DFT results

Within vdW-DF-cx, cubic Ta3Ru [No. 223] is found to have a conventional cell volume (8 atoms) of 134.2 Å³. Within r²SCAN, tetragonal NaMgTaIr [No. 129] is found to have a conventional cell volume (8 atoms) of 168.2 Å³ and a volume per atom of 21.02 Å³. Within r²SCAN+SOC, tetragonal Sc3RhAu2 [No. 123] is found to have a conventional cell volume of 110.1 Å³, a number of formula units Z of 1 and a volume per atom of 18.35 Å³. PbCl2-type SnCl2 was studied in optB88-vdW, where its conventional cell volume (12 atoms) equals 316.6 Å³. Within HSE, ZnZrS [P4/nmm] is found to have a conventional cell volume of 106.9 Å³ and a number of formula units Z of 2. Within PET-OMat-S (machine-learned potential), BiRuTi2O6 [R3] is found to have a conventional cell volume (hexagonal axes) of 352.4 Å³ and a number of formula units Z of 3. Within PET-MAD-S 1.6 (machine-learned potential), NaLiPb2S3 [Cm] is found to have a conventional cell volume of 368.0 Å³ and a number of atoms in the cell of 14. HfRh [Cmcm] was studied in PET-OMat-S (machine-learned potential), where its conventional cell volume equals 142.3 Å³, its number of atoms in the cell equals 8 and its volume per atom equals 17.79 Å³. tetragonal Sr2SO [No. 123] was studied in PET-OMAD-S+D3(BJ) (machine-learned potential), where its conventional cell volume equals 86.35 Å³ and its number of atoms in the cell equals 4. Within r²SCAN, rhombohedral Zn2InSc3O8 [No. 166] is found to have a conventional cell volume (hexagonal axes) of 511.2 Å³ and a number of atoms in the cell of 42. Cs3HfF7 [Cm] was studied in r²SCAN, where its conventional cell volume equals 467.1 Å³ and its number of atoms in the cell equals 22. orthorhombic TiTaPd2Si2 [No. 38] was studied in rVV10, where its conventional cell volume (12 atoms) equals 188.7 Å³. Hf2PtAuAlN [P3m1] was studied in r²SCAN, where its conventional cell volume equals 96.48 Å³, its number of atoms in the cell equals 6 and its volume per atom equals 16.08 Å³. Within GFN1-xTB (tight binding), monoclinic NbW3S4Se4 [No. 6] is found to have a conventional cell volume (Z = 1) of 210.6 Å³. tetragonal Al2GeS [No. 122] was studied in r²SCAN, where its conventional cell volume (16 atoms) equals 349.1 Å³. Within GGA-PBEsol, orthorhombic Ca2PdO4 [No. 65] is found to have a conventional cell volume (14 atoms) of 197.9 Å³ and a volume per atom of 14.13 Å³. Within r²SCAN+rVV10, hexagonal Ba2(OH)3I [No. 189] is found to have a conventional cell volume (9 atoms) of 154.5 Å³ and a volume per atom of 17.17 Å³. trigonal HfZrNbN3 [No. 156] was studied in PET-OMat-S (machine-learned potential), where its conventional cell volume equals 69.67 Å³ and its number of atoms in the cell equals 6.